crystal  space group  case  method  remark  calculated band gap [eV]
Li4TeSeS4  C2/m  -  HSE06 hybrid DFT  -  1.65
Ba2Cu2HfSe4S  Cm  -  SOGGA  -  0.00
CsPN2  Cmce  -  HSE06 hybrid DFT  -  4.06
Ba4SeTe3  Cmmm  -  HSE06 hybrid DFT  -  2.29
Tb2Ge2O7  P1  -  r2SCAN+rVV10  4f levels left out  4.44
BiRh2O5  Pnma  -  r2SCAN meta-GGA  -  0.00
KCaIrH6  F-43m  -  HSE06 hybrid DFT  -  4.59
SrAlSiH  -  (11-20) film, about 8 Å thick  HSE06 hybrid DFT  -  0.93
PbCd3Te4  R3m  on the lattice of PbZn3Te4  HSE06 hybrid DFT  -  1.32
Ba2CdN2  I4/mmm  +0.5% uniaxial strain along [110]  HSE06@PBE  -  1.12
FeOs3In12  Amm2  -  rSCAN  -  0.45
LiCaAcSe3  P21/m  -  HSE06 hybrid DFT  -  2.26